crystal & symmetry & system & theory & remark & result \\
\hline
Ho$_2$Si$_4$CN$_6$ & P2$_1$/c, No. 14 & - & r2SCAN & - & C$_{11}$ 383 GPa; C$_{12}$ 96.0 GPa; C$_{13}$ 127 GPa; C$_{22}$ 245 GPa; C$_{23}$ 114 GPa; C$_{33}$ 390 GPa \\
TaPt & Cmcm, No. 63 & (010)-plane biaxial strain: +3% & HSE06 & - & lowest optical-branch frequency at the BZ center (negative for an imaginary mode) 82.42 cm^-1 \\
Na$_4$CuPu$_3$S$_8$ & R$\bar{3}$m, No. 166 & - & r2SCAN & - & occupied S 3p band center relative to the Fermi level -2.74 eV \\
X2 phase Y$_2$SiO$_5$ & - & point defect Y$_{i}$ & r²SCAN with HSE06 band edges & further charges may be stable & triple donor level (+3/+2) above E$_v$ 4.83 eV; triple donor level (+3/+2) below E$_c$ 1.67 eV; double donor level (+2/+1) above E$_v$ 5.17 eV; double donor level (+2/+1) below E$_c$ 1.34 eV \\
SrAl$_2$SiO$_3$N$_2$ & P2$_1$2$_1$2$_1$, No. 19 & - & r2SCAN & - & ε(0) 10.6 \\
YSbS & I4/mmm, No. 139 & 121Sb Mössbauer spectroscopy & r2SCAN & - & Sb Mössbauer isomer shift with respect to InSb -0.99 mm/s; Sb quadrupole coupling constant 15.15 mm/s; principal component of the electric field gradient at the antimony site -34.6 ×10²¹ V/m²; EFG asymmetry (Sb) 0.05 \\
Sr2MgSn2 & C2/m & - & r2SCAN & - & n(Sn 5s) per atom summed over filled states 1.7; occupied Sn 5s band center relative to the Fermi level -7.48 eV; n(Sn 5p) per atom summed over filled states 4.0; occupied Sn 5p band center relative to the Fermi level -2.08 eV \\
Mo9Si & P21/c & - & r2SCAN & - & calculated density 9.69 g/cm³; E$_{compound}$ − E$_{competing}$ phases 67 meV per atom; E$_{coh}$ per atom 5.60 eV/atom; total density of states (TDOS) at E$_F$ 0.46 per eV per atom \\
NiMn2(PO4)3 & C2 & - & r²SCAN+U & - & energy above the convex hull 41 meV per atom; calculated density 3.61 g/cm³ \\
SrTi$_2$O$_5$ & C2, No. 5 & - & r2SCAN & - & C$_{11}$ 224 GPa; C$_{12}$ 94.6 GPa; C$_{13}$ 101 GPa; C$_{22}$ 271 GPa; C$_{23}$ 112 GPa; C$_{33}$ 154 GPa \\
columbite-type MgV$_2$O$_6$ & - & mobile holes (h⁺) & HSE06 + SOC & - & maximum power factor divided by relaxation time at 600 K 17 ×10¹⁰ W/(m K² s); maximum power factor divided by relaxation time at 900 K 21 ×10¹⁰ W/(m K² s) \\
Pt3Cu & R-3m & - & HSE06 & doubtful: it includes the strain energy of another functional's geometry & E$_{form}$ -0.11 eV/atom \\
Y2CoGe3 & Pmm2 & - & r2SCAN & - & V/N 19.8 Å³/atom \\
C$_{12}$H$_{16}$OSe$_2$ & P$\bar{1}$, No. 2 & - & r²SCAN+rVV10 & - & energy above the convex hull 160 meV per atom; E$_{coh}$ per atom 4.55 eV/atom; calculated density 1.91 g/cm³ \\
Bi$_2$SO$_6$ & Ccce, No. 68 & - & r²SCAN+D3(BJ)-ATM & - & E$_{form}$ -1.49 eV/atom \\
Cd$_3$Zn$_3$S$_4$Se$_2$ & C2/m, No. 12 & fixed Cd$_3$Sn$_3$S$_4$Se$_2$ cell & PBEsol & doubtful: the gap is so narrow that the bands may be inverted & electron effective mass m* 0.11 m0 \\
SrMg$_4$Pd (100) surface & Pmma, No. 51 & Mg-terminated, with SrMgPd beneath & r2SCAN & - & work function 3.25 eV \\
Ba$_2$MnZn$_2$As$_2$O$_2$ & I4/mmm, No. 139 & - & r2SCAN & - & density of states at the Fermi energy 0.051 per eV per atom \\
crystalline Ru$_3$Al deposited on a-HfO$_2$, interfacial oxygen 7 nm⁻² & - & - & r²SCAN with HSE06 band edges & a learned potential made the glass; doubtful & hole barrier height 3.14 eV \\
DyPtIn & P$\bar{6}$2m, No. 189 & - & r2SCAN & - & superconducting gap variation over the Fermi surface (r2SCAN) 40 %; intrinsic coherence length ξ$_0$ from r²SCAN 83 nm; London magnetic penetration depth of the defect-free crystal from r2SCAN 66 nm; twice the first moment of the Eliashberg function α²F(ω) in r2SCAN 101 meV²; logarithmic moment ω$_{log}$ of the Eliashberg spectral function at the r2SCAN level 10.0 meV \\
As2Te5 & C2/m & - & LAK & - & density of states within about 0.2 eV of the Fermi energy 0.068 states/eV per atom \\
MgS & R3m, No. 160 & - & r2SCAN & - & largest longitudinal piezoelectric stress constant 0.55 C/m2; largest longitudinal piezoelectric modulus d 10.5 pC/N; max. shear d coefficient 14.2 pC/N; magnitude of d$_h$ 0.8 pC/N; maximum longitudinal piezoelectric voltage coefficient g$_{33}$* 157 mV m/N; highest electromechanical coupling constant K² (thickness mode) 5.4 % \\
C$_6$H$_4$Cl$_2$N$_2$NiO & P2/c, No. 13 & - & r²SCAN+rVV10 & - & ∂E$_g$/∂p -55.1 meV/GPa; theoretical volumetric deformation potential of the energy gap 1.38 eV; theoretical dE_g^dir/d ln V 0.75 eV; logarithmic volume derivative of the magnetic moment 0.02; bulk modulus B 25.0 GPa \\
ε-Ti2N & P42/mnm & - & r2SCAN & - & imaginary part of the interband dielectric function at 3 eV 14; imaginary part of the interband dielectric function at 5 eV 8.0 \\